Simulation summary

Ge2N2O (space group Imm2)
functional: LDA
cell volume V: 136.3 Å³
number of atoms in the cell: 10

LiScTl (space group P63/mmc)
functional: r2SCAN
cell volume V: 247.7 Å³
number of formula units Z: 4

B2 NiGa (space group Pm-3m)
functional: vdW-DF-cx
cell volume V: 23.98 Å³
number of atoms in the cell: 2

Mg2Cd5Te7 (space group R3m)
functional: PBEsol
cell volume V (hexagonal axes): 1427 Å³
number of atoms in the cell: 42

V2(OH)2BrCl (space group P3m1)
functional: r2SCAN+U+rVV10
cell volume V (8 atoms): 109.7 Å³
volume per atom: 13.71 Å³

Cu1 Ge1 P2 (space group I-42d)
functional: r2SCAN
cell volume V: 297.3 Å³
number of formula units Z: 4
volume per atom: 18.58 Å³

Cr2 Mn1 (space group C2/m)
functional: r2SCAN
cell volume V: 131.8 Å³
number of formula units Z: 4
volume per atom: 10.98 Å³

PdSb2 (space group Pa-3)
functional: r2SCAN
cell volume V (Z = 4): 277.8 Å³

Ca2VO3 (space group P-3m1)
functional: r2SCAN+U
cell volume V (6 atoms): 73.74 Å³

Zr2Nb2SnGe (space group Cmcm)
functional: HSE06
cell volume V: 474.7 Å³
number of formula units Z: 4

rock-salt zirconium monocarbide
functional: PBE
cell volume V: 105.3 Å³
number of formula units Z: 4
volume per atom: 13.17 Å³

chalcopyrite zinc tin arsenide
functional: HSE06
cell volume V: 406.2 Å³
number of formula units Z: 4
volume per atom: 25.39 Å³

Ti6O (space group P-31m)
functional: PET-OMat-S (machine-learned potential)
cell volume V: 107.7 Å³
number of formula units Z: 1

Ca3 Si4 Zn2 (space group C2/m)
functional: r2SCAN
cell volume V (Z = 2): 375.8 Å³

Ag2WS4 (space group I-42m)
functional: rVV10
cell volume V (Z = 2): 345.7 Å³

As2 I2 Mo1 Ta1 (space group Cm)
functional: PBE+D3(BJ)
cell volume V: 269.7 Å³
number of formula units Z: 2

Cr1 K1 P2 Se7 (space group C2)
functional: r2SCAN+rVV10
cell volume V (22 atoms): 593.8 Å³
volume per atom: 26.99 Å³

Ti3Pt5 (space group P4/mmm)
functional: PBEsol
cell volume V (Z = 1): 122.7 Å³
volume per atom: 15.33 Å³

Fe3 Mn1 (space group R-3m)
functional: MACE-MPA-0 (machine-learned potential)
cell volume V (hexagonal axes): 137.2 Å³
number of formula units Z: 3
volume per atom: 11.43 Å³

Be1 N2 Th1 (space group P21)
functional: r2SCANh
cell volume V: 103.4 Å³
number of atoms in the cell: 8

Cs3 F4 Rb1 (space group Pm-3m)
functional: PBE
cell volume V: 225.0 Å³
number of formula units Z: 1

alpha-cristobalite silicon dioxide (space group P43212)
functional: non-SCC DFTB (tight binding)
cell volume V: 162.2 Å³
number of atoms in the cell: 12
volume per atom: 13.52 Å³

K2NiF4-type C2S (space group I4/mmm)
functional: SevenNet-l3i5 (machine-learned potential)
cell volume V: 152.8 Å³
number of atoms in the cell: 14

Ru3 Sc2 Si4 (space group C2/c)
functional: r2SCAN
cell volume V: 1059 Å³
number of formula units Z: 8
volume per atom: 14.71 Å³

Ti3SiO8 (space group P-4m2)
functional: SevenNet-0 (machine-learned potential)
cell volume V (12 atoms): 273.2 Å³

SnPt2S3Se3 (space group P3m1)
functional: PET-OMat-S+D3(BJ) (machine-learned potential)
remark: doubtful: it relaxed to a cell whose proportions differ from the given one's by over 8%
cell volume V: 181.1 Å³
number of formula units Z: 1
volume per atom: 20.12 Å³

Ba2Ca2P2O (space group I4/mmm)
functional: r2SCAN+rVV10
cell volume V (Z = 2): 355.9 Å³
volume per atom: 25.42 Å³

W3MoN4 (space group Pmm2)
functional: PBE
cell volume V: 82.77 Å³
number of formula units Z: 1

Co3 Ge2 Ru1 Si2 (space group Cm)
functional: PBEsol
cell volume V: 204.3 Å³
number of atoms in the cell: 16
volume per atom: 12.77 Å³

C5 Si4 Sn1 (space group R3m)
functional: PBE
cell volume V (hexagonal axes): 348.3 Å³
number of formula units Z: 3
volume per atom: 11.61 Å³

Au1 Cu3 Sn4 (space group C2/m)
functional: r2SCAN
cell volume V (Z = 2): 314.8 Å³

layered lithium chromium oxide
functional: PBEsol
cell volume V (hexagonal axes): 104.1 Å³
number of atoms in the cell: 12
volume per atom: 8.675 Å³